Simulation summary

DFT (r2SCAN) gives the (001) facet of tetragonal Ti3Si [P42/n] (outermost layer Si (out of TiSi), subsurface Ti (out of TiSi) and Ti) a specific surface energy of 2.17 J/m².
DFT (r2SCAN) predicts that the (001) facet of YAlO3 perovskite (outermost layer 2 O, subsurface O) has a specific surface energy of 1.81 J/m².
DFT (r2SCAN) gives the (112) facet of orthorhombic HfMnSi [Pnma] a specific surface energy of 2.08 J/m².
DFT (r2SCAN) gives the (001) surface of ScHf4C5 [I4/m] a specific surface energy of 1.82 J/m².